Simulation summary

With r2SCAN meta-GGA, we obtain for the (100) tetragonal La₂Ni₅C₃ surface [P4/mbm, tetragonal] (top layer Ni, then La) a surface formation energy of 1.90 J/m^2.
With r2SCAN meta-GGA, we obtain for the (101̄) monoclinic BaPbLa₂Ga₂O₈ surface [P2₁, monoclinic] a surface formation energy of 0.95 J/m^2.
With r2SCAN meta-GGA, we obtain for the (001) monoclinic InTaO₃ surface [C2/m, monoclinic] (remark: may be polar) a surface formation energy of 0.67 J/m^2.
With r2SCAN meta-GGA, we obtain for the (210) monoclinic Co₄SiP₃ surface [Pm, monoclinic] a surface formation energy of 1.75 J/m^2.
With r2SCAN meta-GGA, we obtain for the (10-10) surface of MgCdZnSe3 [P63mc] (10.8 Å film) a surface formation energy of 0.37 J/m^2.
Calculations on the (103) surface of Sc4Zn [I4/mmm] with r2SCAN meta-GGA yield a surface formation energy of 1.30 J/m^2.
With r²SCAN+SOC, we obtain for the (110) surface of AuAgCu2 [Pmmm] (6.6 Å film) a surface formation energy of 1.14 J/m^2.
With r²SCAN+rVV10, we obtain for the (10-1) surface of CdSn2O5 [C2/c] a surface formation energy of 1.42 J/m^2.